Simulation summary

With r2SCAN, we obtain for a Sn3Al electrode on a-HfO2 (remark: a learned potential made the glass; this method failed a lab check: effective work function on HfO₂) an effective work function of 3.819 eV. Calculations on the (130) surface of Sc4AsS2 in Cmcm with r2SCAN yield a r²SCAN adsorption energy E_ads of molecularly adsorbed H2 of -0.29 eV. Calculations on vanadium incorporated on the sodium sublattice in antifluorite sodium selenide in Fm-3m with r2SCAN+rVV10 with HSE06 band edges yield a (+2/+1) CTL above the VBM of 1.12 eV, a (+2/+1) CTL below the CBM of 1.92 eV, a (+1/0) CTL above the VBM of 2.80 eV and a (+1/0) CTL below the CBM of 0.24 eV. With r2SCAN-L, we obtain for tetragonal InNi2O4 in I41/amd a D(E) averaged from about 0.4 eV below to about 0.4 eV above EF of 0.372 states/eV per atom, an electron spin polarization in an energy window around EF of 99.49 % and a max. atomic spin moment ms of 1.232 Bohr magnetons. Calculations on Ag3Zn2F8 in C2/m with r2SCAN yield a Curie–Weiss temperature of 262 K. With r2SCAN+rVV10, we obtain for monoclinic CrN2Se2 in C2/m a mean Cr Bader volume of 9.9 Å³, a mean N Bader volume of 17.4 Å³ and a mean Se Bader volume of 28.0 Å³. Calculations on rhombohedral Cr2O11Ru2 in R-3m with r2SCAN+U+rVV10 yield an E_form of -1.27 eV per atom. With r2SCAN+rVV10, we obtain for amorphous 46.6Ga2O3-36.6SiO2-6.1In2O3-10.7ZnO (mol%) (remark: a learned potential made the glass) a density ρ of 4.495 g/cc, an elastic modulus of 94.295 GPa, an average cation coordination number of 4.469, an average bond length of 1.866 Å and an energy of formation of -2.210 eV per atom. Experimentally, KAlO2 (Pbca) has a formation enthalpy of -1141 kJ/mol (298 K). Calculations on trigonal potassium aluminate in P-3m1 with SevenNet-0 (machine-learned potential) yield an E_form of -2.35 eV per atom. Calculations on CsSnSb in P63mc with r2SCAN+rVV10 yield an E_form of -0.45 eV per atom. With HSE06, we obtain for the (010) surface of Nb5Al in Cmmm (13.6 Å film) an E_vac − EF of 4.88 eV. With r2SCAN+rVV10, we obtain for As16Te3 in R-3m an E_form of 0.03 eV per atom. Calculations on Al2PSb in R3m with optB88-vdW yield a frequency of the lowest Γ-point optical mode (negative values denote imaginary frequencies) of 45.94 1/cm. With r2SCAN, we obtain for hexagonal InNiTm in P-62m an unscreened free-electron (Drude) plasma energy of 3.95 eV, a smallest principal Drude plasma energy ħω_p of 3.16 eV, a lowest volume plasmon energy Ep of 14.08 eV, an αs (opaque sample) of 43 %, a visible light transmittance of a 10 nm film of 24 % and a spectral width of the hyperbolic regime of 0.00 eV. With r2SCAN with HSE06 band edges, we obtain for a strontium-site vacancy in monoclinic InO6Sr2Ta in P21/c (Δμ at the growth limit of lowest defect ΔHf) a formation energy (EF = Eg/2) of 0.36 eV. Calculations on Ru-99 Mossbauer data on rhombohedral AgBi2O6Ru in R3 with r2SCAN yield an isomeric shift of ruthenium referred to Ru metal of -0.04 mm/s, a signed quadrupole coupling constant (QCC) of Ru of 0.14 mm/s, a main component Vzz of the EFG tensor at Ru of 1.86 ×10²¹ V/m² and an EFG asymmetry parameter η at the Ru site of 0.15. With r2SCAN, we obtain for tetragonal BaGa2GeMn in P4/mmm a Ba 5p orbital occupancy per atom of 5.9, a band center ε_5p − EF of occupied Ba states of -13.74 eV, a Mn 3d orbital occupancy per atom of 5.9, a band center ε_3d − EF of occupied Mn states of -2.66 eV, a Ga 4s orbital occupancy per atom of 1.4 and a band center ε_4s − EF of occupied Ga states of -6.23 eV. Calculations on tetragonal PtRu2W in P4/mmm with r2SCAN yield a W 5d orbital occupancy per atom of 4.7, a band center ε_5d − EF of occupied W states of -3.69 eV, a Ru 4d orbital occupancy per atom of 7.2, a band center ε_4d − EF of occupied Ru states of -3.09 eV, a Pt 5d orbital occupancy per atom of 8.7 and a band center ε_5d − EF of occupied Pt states of -4.70 eV. With r2SCAN+rVV10, we obtain for Sr5Ge2Bi2 in Cmce an E_form of -0.88 eV per atom. Calculations on trigonal cadmium fluorosulfate in P-3 with the RPA on parting layers (on PBEsol's orbitals, with r2SCAN+rVV10's spacing and relaxation) yield a RPA exfoliation energy of 7.0 meV/Å^2. With rVV10, we obtain for hexagonal Sb2Te (+3% isotropic strain within the (0001) plane) a frequency of the lowest Γ-point optical mode (negative values denote imaginary frequencies) of 25.49 1/cm. Calculations on rhombohedral Mo2N2O6Ra3 in R-3m with r2SCAN yield a convex hull distance ΔE_hull of 0.0 meV atom⁻¹, an E_coh of 5.54 eV per atom, a density ρ of 6.99 g/cc and a ΔEf with SOC of -2.289 eV per atom. With PBEsol, we obtain for orthorhombic Mg2S2SeTeZn2 in Pmm2 (1/1 SL) an effective mass of electrons of 0.17 mₑ. With r2SCAN+U+rVV10, we obtain for rhombohedral Cl9Cs2Mn3Rb in R-3m an effective mass of electrons of 6.70 mₑ.